Computed values

Task: estimate the r²SCAN, harmonic, at constant volume result for Co1 H5 K2 (space group P4/mmm).
Answer: lattice specific heat at 298 K in the harmonic approximation (r2SCAN) 103.2 J/(mol K)

Q: What does a learned potential, harmonic, on a structure that the potential relaxed and DFT didn't give for Hf1 Li2 O6 W1 (space group R3)?
A: The first phononic band gap edge ratio from a machine-learned interatomic potential (upper/lower, 1 when there is no gap) is 1.06, the zero-point energy from a machine-learned potential is 70.2 meV/atom and the S_vib (298 K, MLIP) is 182 J/(mol K).